Computed values

Rb$_{5}$PBr$_{2}$ in #123 by PBE+D3(BJ) -> cell volume V 397.6 Å³, number of atoms in the cell 8
HfNbAl$_{4}$ in #216 by r2SCAN -> cell volume V (24 atoms) 393.8 Å³, volume per atom 16.41 Å³
NaBiCu$_{2}$O$_{4}$ in #44 by r2SCAN -> cell volume V 201.4 Å³, number of formula units Z 2
CaGaPb in #194 by r2SCAN -> cell volume V 319.6 Å³, number of formula units Z 4
LiGaSTe in #24 by HSE06 -> cell volume V 390.8 Å³, number of formula units Z 4
KAgV2O6 in C2/c by r2SCAN -> cell volume V 601.2 Å³, number of formula units Z 4
Cd$_{5}$SeTe$_{4}$ in #139 by rev-vdW-DF2 -> cell volume V 555.7 Å³, number of formula units Z 2
LiMnPO$_{4}$ (lithium manganese(II) phosphate) in #63 by r2SCAN -> cell volume V (Z = 4) 290.9 Å³
IrPdGe2Si2 in R-3m by MACE-MPA-0 (machine-learned potential) -> cell volume V (hexagonal axes, 18 atoms) 305.5 Å³
Na$_{2}$Cd$_{3}$S$_{4}$ in #215 by PBEsol -> cell volume V 221.7 Å³, number of formula units Z 1
HfCrN2 in P-3m1 by PBE -> cell volume V 42.73 Å³, number of formula units Z 1, volume per atom 10.68 Å³
Na$_{2}$H$_{4}$BO$_{4}$Cl in #129 by HSE06 -> cell volume V 255.3 Å³, number of formula units Z 2
Ca$_{2}$La$_{4}$In$_{2}$SO in #139 by HISS -> cell volume V 571.5 Å³, number of atoms in the cell 20
In$_{3}$AlNP$_{3}$ in #8 by PBEsol -> cell volume V (Z = 2) 344.2 Å³
NaSbF$_{6}$ (sodium antimony hexafluoride) in #225 by WC -> cell volume V (32 atoms) 606.0 Å³
W3MoS8 in P-6m2 by PET-OMat-S+D3(BJ) (machine-learned potential) -> cell volume V 211.1 Å³, number of atoms in the cell 12, volume per atom 17.60 Å³
ZnNiSb$_{2}$O$_{5}$ in #1 by r2SCAN+U+rVV10 -> cell volume V (72 atoms) 1043 Å³, volume per atom 14.48 Å³
Bi$_{2}$Fe$_{2}$O$_{5}$ in #143 by r2SCAN+U+rVV10 -> cell volume V 368.8 Å³, number of atoms in the cell 27
ZrAu$_{4}$In in #65 by r2SCAN -> cell volume V 223.9 Å³, number of atoms in the cell 12, volume per atom 18.66 Å³
rutile WO2 in P42/mnm by PBEsol -> cell volume V (6 atoms) 66.03 Å³
ordered ZnSe$_{0.125}$Te$_{0.875}$ in #111 by r2SCAN -> cell volume V 444.7 Å³, number of atoms in the cell 16, volume per atom 27.79 Å³
monoclinic Li2ZrO3 in C2/c by MACE-MPA-0+D3(BJ) (machine-learned potential) -> cell volume V (Z = 4) 241.9 Å³
YPt$_{2}$Pd$_{3}$ in #166 by PBEsol -> cell volume V (hexagonal axes) 577.4 Å³, number of atoms in the cell 36
Ca$_{2}$Ni$_{3}$O$_{8}$ in #12 by r2SCAN+U -> cell volume V (Z = 2) 287.0 Å³
NaHgBiS4 in I-4 by PET-MAD-S 1.6+D3(BJ) (machine-learned potential) -> cell volume V 412.2 Å³, number of atoms in the cell 14
K$_{3}$GaBi$_{2}$ in #72 by r2SCAN+rVV10 -> cell volume V 947.0 Å³, number of formula units Z 4, volume per atom 39.46 Å³
Li$_{6}$NiCl$_{8}$ in #225 by MACE-MPA-0 (machine-learned potential) -> cell volume V 1090 Å³, number of atoms in the cell 60, volume per atom 18.17 Å³
SnB$_{3}$O$_{6}$ in #205 by PBEsol -> cell volume V (80 atoms) 1206 Å³, volume per atom 15.07 Å³
Sc2PdAu3 in P4mm by r2SCAN -> cell volume V 107.7 Å³, number of atoms in the cell 6, volume per atom 17.96 Å³
Ca2PbSnO6 in P4/mmm by PBE -> cell volume V (10 atoms) 143.8 Å³
In$_{2}$Al$_{3}$BN$_{6}$ in #156 by LDA -> cell volume V 132.7 Å³, number of formula units Z 1
Ti (titanium) in #225 by PBEsol -> cell volume V (4 atoms) 66.75 Å³